cubic SrNbO3 by r²SCAN -> unit-cell volume (Z = 1) 65.88 Å³, volume per atom 13.18 Å³
SbAl7As8 in Pmm2, #25 by PET-OMAD-S (machine-learned potential) -> unit-cell volume (16 atoms) 381.8 Å³, volume per atom 23.86 Å³
TeMoO6 in P21/m, #11 by SevenNet-l3i5 (machine-learned potential) -> unit-cell volume 229.1 Å³, number of atoms in the cell 16
Sr4Pb4S4Te3Se in R3m, #160 by PBEsol -> unit-cell volume (hexagonal axes) 1428 Å³, number of formula units Z 3
NiAs-type PtBi in P63/mmc by PBEsol -> unit-cell volume 90.53 Å³, number of atoms in the cell 4, volume per atom 22.63 Å³
SrTaO3 in P4/mbm by MACE-MPA-0 (machine-learned potential) -> unit-cell volume (Z = 2) 133.7 Å³
CsRbTeSe in P3m1, #156 by HSE06 -> unit-cell volume (4 atoms) 188.4 Å³, volume per atom 47.09 Å³
Mo3CrGa2C2 in P3m1, #156 by r²SCAN -> unit-cell volume (Z = 1) 103.4 Å³, volume per atom 12.93 Å³
HfH3 in P63/mmc by r²SCAN -> unit-cell volume (8 atoms) 57.84 Å³, volume per atom 7.230 Å³
SnSi4Ge2C in Cm by GFN1-xTB (tight binding) -> unit-cell volume (16 atoms) 321.0 Å³, volume per atom 20.06 Å³
Sc2Mn4SiGeC2 in Amm2 by r²SCAN -> unit-cell volume 261.4 Å³, number of formula units Z 2
HfPt5P in P4/mmm, #123 by r²SCAN -> unit-cell volume 110.6 Å³, number of formula units Z 1, volume per atom 15.80 Å³
Mg4ZrSnSi2N8 in P1, #1 by PET-OMat-S (machine-learned potential) -> unit-cell volume 201.0 Å³, number of atoms in the cell 16
KAlTe2 in C2/c by r2SCAN+rVV10 -> unit-cell volume (Z = 16) 2248 Å³
KTlCO3 in C2/c, #15 by r2SCAN+rVV10 -> unit-cell volume (Z = 4) 379.0 Å³
TaNiRh in C2, #5 by optPBE-vdW -> unit-cell volume 87.09 Å³, number of atoms in the cell 6